rhombohedral Ti2InB6 (R-3m, No. 166) by PET-OMat-S (machine-learned potential) -> unit cell volume (hexagonal axes, 27 atoms) 254.5 Å³
SrAg2As2 (P4/nmm) by DFT (PBEsol) -> unit cell volume 215.1 Å³, number of atoms in the cell 10
AgBC4N4 (P-43m) by SevenNet-0 (machine-learned potential) -> unit cell volume (Z = 1) 195.0 Å³
RbOsF6 (R-3m) by r2SCAN meta-GGA -> unit cell volume (hexagonal axes) 394.9 Å³, number of atoms in the cell 24
tetragonal W4Ge3 (P4/nmm, No. 129) by r2SCAN meta-GGA -> unit cell volume (Z = 2) 213.8 Å³
orthorhombic BiSeCl (Pnma, No. 62) by r2SCAN+rVV10 -> unit cell volume (12 atoms) 318.8 Å³
ScBiAl2O6 (R3) by r2SCAN meta-GGA -> unit cell volume (hexagonal axes) 311.5 Å³, number of atoms in the cell 30
tetragonal Na2LiSbSe4 (I-4, No. 82) by PET-OMat-S (machine-learned potential) -> unit cell volume 461.5 Å³, number of atoms in the cell 16
SnPb4Si (Cm) by DFT (PBEsol) -> unit cell volume (12 atoms) 428.1 Å³, volume per atom 35.68 Å³
GeSiO4 (Cmmm) by DFT (PBEsol) -> unit cell volume (12 atoms) 103.5 Å³
Zr3SnH (Pm-3m) by optB88-vdW -> unit cell volume (Z = 1) 91.34 Å³
monoclinic Zr2Ti2NbN5 (C2/m, No. 12) by PET-MAD-S 1.6 (machine-learned potential) -> unit cell volume 217.4 Å³, number of atoms in the cell 20, volume per atom 10.87 Å³
trigonal Mo4SeTe7 (P3m1, No. 156) by DFT-LDA -> unit cell volume 286.6 Å³, number of formula units Z 1, volume per atom 23.88 Å³
face-centered cubic Li by AM05 -> unit cell volume (4 atoms) 80.51 Å³
defect chalcopyrite HgIn2Se4 by r2SCAN+D3 -> unit cell volume (Z = 2) 401.2 Å³
orthorhombic BaSrCa2O4 (Cmmm, No. 65) by HSE06 hybrid DFT -> unit cell volume 267.1 Å³, number of formula units Z 2, volume per atom 16.69 Å³
monoclinic FeCuPd8Pt (Cm, No. 8) by EAM (force field) -> unit cell volume (22 atoms) 312.8 Å³
trigonal ZnPtTeO6 (P321, No. 150) by r2SCAN meta-GGA -> unit cell volume 299.7 Å³, number of atoms in the cell 27
orthorhombic MgPdF4 (Cmmm, No. 65) by MACE-MPA-0 (machine-learned potential) -> unit cell volume 156.3 Å³, number of formula units Z 2, volume per atom 13.03 Å³
ZnCd5Se3Te3 (Pm) by HSE06 hybrid DFT -> unit cell volume 372.1 Å³, number of formula units Z 1
tetragonal MgCo2In (P4/mmm, No. 123) by DFT (PBEsol) -> unit cell volume (Z = 1) 55.27 Å³
AlPt2Ga (I4/mmm) by PET-OMat-S (machine-learned potential) -> unit cell volume 120.2 Å³, number of formula units Z 2, volume per atom 15.02 Å³
cubic NiCu6Al8 (Pm-3m, No. 221) by r2SCAN meta-GGA -> unit cell volume (15 atoms) 199.5 Å³
triclinic Hg5Ga2Br8 (P-1, No. 2) by r2SCAN+rVV10 -> unit cell volume (15 atoms) 449.5 Å³, volume per atom 29.97 Å³